DFT results

PBEsol run on calcium cadmium arsenide (CaCd2As2) in #164 finished: conventional cell volume (5 atoms) = 117.6 Å³
PET-OMat-S (machine-learned potential) run on lead mercury tin sulfide (Pb3HgSnS5) in #107 finished: conventional cell volume = 519.2 Å³, number of atoms in the cell = 20
SOGGA run on Sc6ZnHg2Al3 intermetallic in #65 finished: conventional cell volume = 465.1 Å³, number of atoms in the cell = 24
SCAN+rVV10 run on calcium niobium oxide (Ca2NbO4) in #139 finished: conventional cell volume (14 atoms) = 187.3 Å³
revPBE+D3(BJ) run on Mg2ZnO3 in P-3m1 finished: conventional cell volume (Z = 1) = 57.17 Å³
r²SCAN run on CuRb4KO2Se in #123 finished: conventional cell volume (9 atoms) = 275.5 Å³
PBE run on Sn2Mg2GeO8 in #12 finished: conventional cell volume (26 atoms) = 317.2 Å³
r²SCAN run on lithium calcium nickel nitride (LiCa6Ni5N6) in #10 finished: conventional cell volume = 266.8 Å³, number of atoms in the cell = 18, volume per atom = 14.82 Å³